First-principles data

[r2SCAN+rVV10] KI2O5F [Cm, No. 8]: net magnetic moment = 0.00 μB per formula unit
[r²SCAN] Cu5NaAs2S8 [Pm, No. 6]: magnetic moment = 0.00 μB/formula unit
[r²SCAN] Ga9Os2Ru3Gd2 [I4/mmm, No. 139]: total magnetic moment = 0.00 μB per formula unit
[HSE06] HgSrF2 [R-3m, No. 166]: total spin moment = 0.00 μB per formula unit